DFT results

crystal & symmetry & case & theory & average distance d$_{avg}$ from Mg to the 8 nearest atoms [Å] \\
\hline
orthorhombic CaMgSn$_2$O$_6$ & Amm2 & 1 + 1 superlattice & HSE06 & 2.368 \\